DFT results

Tl2Hg3Se4 in C2/c, P substituting for Se (site 1 of 2), 1 in 16 by r2SCAN -> substitution energy E_sub 1.87 eV
VPS4 in P-1 by HSE06 -> theoretical energy gap 2.37 eV
K6Si2O7 in P2_1/c, K-site vacancy (V_{K}), Wyckoff position 4e at (0.47, 0.15, 0.09) by r2SCAN with HSE06 band edges (remark: further charges may be stable) -> unpaired-spin count for q = 0 1, unpaired-spin count for q = -1 0.00
SnGeSi4 in I-4m2, -1.5% equibiaxial strain in (001) by PBEsol on HSE06 bands with spin–orbit coupling (remark: doubtful) -> isotropically averaged electron mobility μ_e at room temperature 1241 cm² V⁻¹ s⁻¹, electron mobility at room temperature averaged over directions in the strained plane 1038 cm² V⁻¹ s⁻¹, mobility of electrons along the normal to the strained plane at room temperature 1646 cm² V⁻¹ s⁻¹, orientation-averaged mobility of holes at room temperature 6608 cm² V⁻¹ s⁻¹, mean mobility of holes parallel to the strained plane at room temperature 6840 cm² V⁻¹ s⁻¹, hole drift mobility perpendicular to the plane of strain (T = 300 K) 6143 cm² V⁻¹ s⁻¹